Q: What does DFT-HSE06 give for monoclinic Ba4AsI5 (C2/m)?
A: The average distance from the Ba site to its 6 nearest neighbors is 3.470 Å.